At the DFT (r2SCAN) level, TbRu2Si2 (space group I4/mmm) shows a DOS at EF of 0.42 per eV per atom.